First-principles data

* TlCeHgSe3 in #63: r2SCAN+rVV10 conventional cell volume (Z = 4) 694.1 Å³
* CdPaBr6 in C2/m: r2SCAN+rVV10 cell volume 524.3 Å³, number of formula units Z 2, volume per atom 32.77 Å³
* SnVGe2 in #25: DFT-PBE conventional cell volume 94.38 Å³, number of atoms in the cell 4, volume per atom 23.60 Å³
* MnNi6Ga in #123: DFT (r2SCAN) conventional cell volume (Z = 1) 88.96 Å³
* fergusonite lutetium niobate: DFT (r2SCAN) cell volume 284.6 Å³, number of formula units Z 4
* Zr6IrTe2 in #189: PET-OMat-S (machine-learned potential) volume of the unit cell (Z = 1) 197.7 Å³
* K2VS2F in #164: r2SCAN+rVV10 unit-cell volume (12 atoms) 237.2 Å³, volume per atom 19.77 Å³
* NbIrSn in F-43m: DFT-PBE unit cell volume (Z = 4) 242.4 Å³, volume per atom 20.20 Å³